DFT results

RbZr2N3 (space group I4/mmm) by r2SCAN → computed minimum direct band gap 1.44 eV
rocksalt BaS (space group Fm-3m), P = 6 GPa by WC → computed Eg 1.9 eV [experiment: BaS (Fm-3m) at ambient pressure: band gap = 4.0 eV]
NbTiC2 (space group P4/nmm), (2,2) superlattice by PBEsol → electrical resistivity at 300 K 20 μΩ·cm
Ti5B2Si (space group I4/mcm), in the V5B2Si lattice by LDA → computed Eg 0.0 eV
InCl (space group P63mc) by r2SCAN → high-frequency dielectric constant 4.32, minimum optical phonon frequency at q = 0 -14 cm-1, highest Γ-point phonon frequency including LO–TO splitting 232 cm-1
ilmenite BiNaO3 by G0W0 with the Bethe-Salpeter equation (from r2SCAN) → lowest direct excitonic transition energy from G₀W₀ and the Bethe–Salpeter equation 2.72 eV, computed Eb of the optical-gap exciton 0.46 eV
SbSBr (space group Pnma) by r2SCAN, averaged at 300 K → avg. mh* 1.04 m_e
RbHgCl2 (space group Cmmm) by r2SCAN+rVV10 → magnetic moment per atom 0.0 μ_B/atom
BN (space group Fmm2), -1.5% biaxial strain in the (010) plane by rev-vdW-DF2 → longest B–X distance (X = first-shell neighbor) 1.428 Å, perpendicular strain ε⊥ along the (010) normal -0.133 %
Ta2Nb3 (space group Fmmm) by r2SCAN, from the optical spectrum → free-carrier plasma energy 8.08 eV
MgMnHg2 (space group Fm-3m) by r2SCAN → maximum on-site magnetic moment 4.24 Bohr magnetons, spontaneous magnetization 0.62 T, abs((N_↑ − N_↓)/(N_↑ + N_↓)) at EF 13 %, E(lowest non-FM order) − E(FM) 64 meV per magnetic atom
Cr4Sb3AsO16 (space group Immm) by r2SCAN+U → magnetic moment per atom 0.0 μ_B/atom